First-principles data

CrGaO$_3$ (C2/c, no. 15)
functional: Boltzmann equation in r²SCAN+U
remark: without scattering by spins
lattice thermal conductivity anisotropy κ$_{max}$/κ$_{min}$ at 300 K (r2SCAN+U, BTE): 1.24
lowest directional κ$_L$ at 300 K (r2SCAN+U, phonon BTE): 15.01 W/(m K)
average κ$_{lat}$ (r2SCAN+U, 300 K): 16.4 W/(m K)